According to PET-MAD-S 1.6 (machine-learned potential), CCd₂K₄S₂ (P4/mmm) has a unit cell volume of 241.7 Å³ and a number of atoms in the cell of 9. At the r2SCAN meta-GGA level, SrHfO3 (R-3c) shows a unit cell volume (hexagonal axes) of 408.2 Å³, a number of atoms in the cell of 30 and a volume per atom of 13.61 Å³. At the PET-OMat-S (machine-learned potential) level, AlH₆Pr (R3̄m) shows a unit cell volume (hexagonal axes, Z = 3) of 227.2 Å³. At the DFT (PBEsol) level, CdRb₂S₄Zn₂ (C2/m) shows a unit cell volume of 425.7 Å³, a number of formula units Z of 2 and a volume per atom of 23.65 Å³. According to r2SCAN meta-GGA, TbCr4Al8 (I4/mmm) has a unit cell volume of 422.0 Å³ and a number of atoms in the cell of 26. At the PET-OMat-S (machine-learned potential) level, CGaMo₂ MAX phase shows a unit cell volume (8 atoms) of 107.6 Å³. At the PET-OMat-S (machine-learned potential) level, PtTa (Pm3̄m) shows a unit cell volume (Z = 1) of 34.13 Å³ and a volume per atom of 17.07 Å³. At the r2SCAN meta-GGA level, N₆W₅Zr (P3̄1m) shows a unit cell volume (12 atoms) of 124.3 Å³ and a volume per atom of 10.36 Å³. At the r2SCAN+rVV10 level, MnTi2Se6 (C2/m) shows a unit cell volume of 393.8 Å³ and a number of formula units Z of 2. According to PET-OMAD-S (machine-learned potential), SrSnTe2 (Cm) has a unit cell volume of 272.3 Å³ and a number of atoms in the cell of 8. According to r2SCAN+D3(BJ)+SOC, NbSn₂ (I4/mcm) has a unit cell volume (Z = 4) of 265.0 Å³. According to HSE06 hybrid DFT, N₆Sn₂Sr₅ (C2/c) has a unit cell volume (52 atoms) of 1002 Å³. At the DFT (PBEsol) level, CTaTi (I4₁md) shows a unit cell volume of 316.6 Å³ and a number of formula units Z of 8. According to DFT (PBEsol), Ni2CuAl (Pmmn) has a unit cell volume (8 atoms) of 89.71 Å³. At the r2SCAN+D3(BJ) level, Se (C2/c) shows a unit cell volume (64 atoms) of 1880 Å³. At the DFT (PBEsol) level, Mg6AgSb (Amm2) shows a unit cell volume (16 atoms) of 343.7 Å³ and a volume per atom of 21.48 Å³.